DFT results

TaRu5Ga4 (space group P4/mmm) by DFT (r2SCAN) -> mean Bader effective charge Q_B of Ta 1.41 e, mean Bader effective charge Q_B of Ru -0.71 e, mean Bader effective charge Q_B of Ga 0.53 e
CuAl2S4 (space group I-42m) by DFT (r2SCAN) -> mean Bader effective charge Q_B of Cu 0.68 e, mean Bader effective charge Q_B of Al 2.34 e, mean Bader effective charge Q_B of S -1.34 e
YZrRu (space group P-62m) by DFT (r2SCAN) -> mean Bader effective charge Q_B of Y 1.50 e, mean Bader effective charge Q_B of Zr 0.99 e, mean Bader effective charge Q_B of Ru -2.49 e
CsKSnF6 (space group P312) by DFT (r2SCAN) -> mean Bader effective charge Q_B of Cs 0.95 e, mean Bader effective charge Q_B of K 0.91 e, mean Bader effective charge Q_B of Sn 2.82 e, mean Bader effective charge Q_B of F -0.78 e
Ba5Au2Zn (space group I4/mcm) by DFT (r2SCAN) -> mean Bader effective charge Q_B of Ba 0.95 e, mean Bader effective charge Q_B of Au -1.51 e, mean Bader effective charge Q_B of Zn -1.71 e
Fr2S3 (space group Cmc21) by r2SCAN+rVV10 -> mean Bader effective charge Q_B of Fr 0.81 e, mean Bader effective charge Q_B of S -0.54 e
HfVRhAl (space group F-43m) by DFT (r2SCAN) -> mean Bader effective charge Q_B of Hf 1.33 e, mean Bader effective charge Q_B of V 0.33 e, mean Bader effective charge Q_B of Rh -2.53 e, mean Bader effective charge Q_B of Al 0.87 e
LiTlPb2Br6 (space group R3) by r2SCAN+rVV10 -> mean Bader effective charge Q_B of Li 0.92 e, mean Bader effective charge Q_B of Tl 0.68 e, mean Bader effective charge Q_B of Pb 1.21 e, mean Bader effective charge Q_B of Br -0.67 e
CoPtSn4 (space group R-3m) by DFT (r2SCAN) -> mean Bader effective charge Q_B of Co -0.50 e, mean Bader effective charge Q_B of Pt -1.32 e, mean Bader effective charge Q_B of Sn 0.46 e
HfZr3BN3 (space group Pm-3m) by DFT (r2SCAN) -> mean Bader effective charge Q_B of Hf 2.13 e, mean Bader effective charge Q_B of Zr 1.87 e, mean Bader effective charge Q_B of B -1.90 e, mean Bader effective charge Q_B of N -1.94 e
Sr2MgSnO5 (space group Cmc21) by DFT (r2SCAN) -> mean Bader effective charge Q_B of Sr 1.58 e, mean Bader effective charge Q_B of Mg 1.73 e, mean Bader effective charge Q_B of Sn 2.43 e, mean Bader effective charge Q_B of O -1.46 e
Nd3B2N4 (space group Immm) by DFT (r2SCAN) -> mean Bader effective charge Q_B of Nd 1.88 e, mean Bader effective charge Q_B of B 1.28 e, mean Bader effective charge Q_B of N -2.05 e
VMn2B4 (space group Immm) by DFT (r2SCAN) -> mean Bader effective charge Q_B of V 1.33 e, mean Bader effective charge Q_B of Mn 0.71 e, mean Bader effective charge Q_B of B -0.69 e
Pr7Ni3 (space group P63mc) by DFT (r2SCAN) -> mean Bader effective charge Q_B of Pr 0.71 e, mean Bader effective charge Q_B of Ni -1.66 e
CaNiRhP2 (space group I4/mmm) by DFT (r2SCAN) -> mean Bader effective charge Q_B of Ca 1.41 e, mean Bader effective charge Q_B of Ni -0.08 e, mean Bader effective charge Q_B of Rh -0.25 e, mean Bader effective charge Q_B of P -0.54 e
Hf4PdGa (space group I422) by DFT (r2SCAN) -> mean Bader effective charge Q_B of Hf 0.79 e, mean Bader effective charge Q_B of Pd -1.75 e, mean Bader effective charge Q_B of Ga -1.41 e